DFT results

Q: What does r²SCAN give for Yb6Cu22Zn (No. 71)?
A: The volume per atom is 15 Å³/atom.

Task: estimate the rigid-ion Morse (force field) result for SrMg3O4 (Cmmm).
Answer: volume per atom 11 Å³/atom

Task: estimate the PBEsol+U result for CuMg2AlTe4 (No. 121).
Answer: volume per atom 30 Å³/atom

Q: What does rVV10 give for C4H12F4O2Te2Pb2 (No. 2) (at p = 4.5 GPa)?
A: The volume per atom is 10 Å³/atom.

Q: What does MACE-MPA-0 (machine-learned potential) give for CdSnGe2P3As (No. 1)?
A: The volume per atom is 24 Å³/atom.

Task: estimate the r²SCAN result for In3Ga2Sb5 (No. 119).
Answer: volume per atom 33 Å³/atom

Task: estimate the r2SCAN+rVV10 result for RbKZrBr6 (No. 163).
Answer: volume per atom 38 Å³/atom

Q: What does r²SCAN give for NbV2P (Cmcm)?
A: The volume per atom is 14 Å³/atom.

Q: What does r2SCAN+rVV10 give for Li2ThSnSe4 (P2/m)?
A: The volume per atom is 25 Å³/atom.

Q: What does r²SCAN give for kesterite-type Cu2MgSnSe4?
A: The volume per atom is 24 Å³/atom.

Task: estimate the PET-MAD-S 1.6 (machine-learned potential) result for VWGe4 (C2/m) (-0.8% biaxial strain in the (100) plane).
Answer: volume per atom 15 Å³/atom

Task: estimate the r²SCAN result for Zr8In2C3N3 (No. 164).
Answer: volume per atom 15 Å³/atom

Q: What does vdW-DF-cx give for KRbLaYTe4 (P2/m)?
A: The volume per atom is 38 Å³/atom.

Q: What does SevenNet-0 (machine-learned potential) give for TaAgPd (No. 40)?
A: The volume per atom is 17 Å³/atom.

Q: What does r²SCAN give for MgSiPSb (No. 9)?
A: The volume per atom is 25 Å³/atom.

Task: estimate the HSE06 result for Ca2V2O7 (No. 2).
Answer: volume per atom 13 Å³/atom

Q: What does r²SCAN give for ZrNi5 (No. 65)?
A: The volume per atom is 12 Å³/atom.

Q: What does r2SCAN+U+rVV10 give for AgCo2Br6 (No. 15)?
A: The volume per atom is 28 Å³/atom.

Q: What does r2SCAN+rVV10 give for HgZrS2 (No. 12)?
A: The volume per atom is 25 Å³/atom.

Q: What does PBEsol give for CsNaCaH4 (No. 107)?
A: The volume per atom is 19 Å³/atom.

Q: What does r2SCAN+SOC give for CuSnBi (No. 166) (at p = 6 GPa)?
A: The volume per atom is 23 Å³/atom.

Task: estimate the r2SCAN+U result for Sr2YMnO5 (Cmc21).
Answer: volume per atom 14 Å³/atom

Task: estimate the WC result for LiInSnTe3Se (No. 1).
Answer: volume per atom 32 Å³/atom

Task: estimate the r²SCAN result for KMo3S3 (No. 176).
Answer: volume per atom 21 Å³/atom